β-gallia (#12), C_Ga, site multiplicity 4, Wyckoff letter i, coordinates 0.09, 0, 0.29
functional: r²SCAN with HSE06 band edges
remark: further charges may be stable
donor ionization energy (+/0): 0.03 eV